According to GGA-PBEsol, orthorhombic KNbO₃ (+3% shear strain between [001] and [100]) (remark: doubtful) has a hole effective mass (harmonic mean over directions) of 1.583 mₑ.

According to r²SCAN, Pd₂Au₃Sn₂ (space group C2/m, no. 12) has a 5p-projected electron count per Sn site in the occupied bands of 2.7 and a DOS-weighted average of E − EF over occupied Sn 5p states of -4.21 eV.

According to r2SCAN+rVV10 with HSE06 band edges, the P4/nmm lanthanum copper oxysulfide (001)/I4₁/amd hafnium silicate (100) interface has a VBO (LaCuOS relative to HfSiO₄) of 4.52 eV and a CBO (LaCuOS relative to HfSiO₄) of 0.09 eV.

At the r2SCAN+U level, NaFeCmWO6 (space group P21) shows an electron effective mass along b of 1.9 mₑ and a conduction-band effective mass 18° off the bc-plane normal of 11 mₑ.

According to PET-MAD-S 1.6 (machine-learned potential), Ti₂VMoC₄ (space group P2/m, no. 10) has a min. optical phonon freq. at Γ (imag. as negative) of 93.94 cm-1.

According to HSE, Mn₃OF₅ (space group C2/m, no. 12) has a theoretical lowest direct bandgap of 1.80 eV.

According to r2SCAN+rVV10, CsCrO₃Cl (space group P2₁/c, no. 14) has an average surface energy γ_avg of the Wulff particle of 0.20 J/m², a largest {hkl} Wulff area fraction of 31 %, an equilibrium morphology flatness of 1.22, a crystal elongation from the Wulff construction of 1.33, a Wulff shape sphericity Ψ of 0.90 and an energy of formation for a particle 5 nanometres in size of -1.908 eV per atom.

At the r²SCAN level, KCuPO₄ (space group Cmce, no. 64) shows a ΔE_hull of 0.0 meV/atom, a cohesive energy per atom of 4.80 eV per atom and a theoretical density of 3.22 g cm⁻³.

At the r²SCAN level, V₅MoMn₄ (space group P4/mmm, no. 123) shows a nearest-neighbour V–Mn distance of 2.57 Å and a nearest-neighbour V–Mo distance of 2.61 Å.

According to r²SCAN, YZr2Ni (space group P4mm) has a Vzz(Y) of -9.25 ×10²¹ V/m², a ηQ(Y) of 0.00, a Vzz(Ni) of -3.37 ×10²¹ V/m², a ηQ(Ni) of 0.00, a magnitude of CQ(Ni) of 13.2 MHz and a max. NQR freq. (Ni) of 6.60 MHz.

At the r2SCAN+U level, CoB₄O₇ (space group Cmcm, no. 63) shows a compression modulus of 234 GPa.

At the r²SCAN level, a-B₀.₆Be₀.₄O₁.₃ on 4H-SiC (remark: a learned potential made the glass) shows an insulator density of 1.856 g cm⁻³ and an electronic dielectric constant of the gate insulator of 2.184.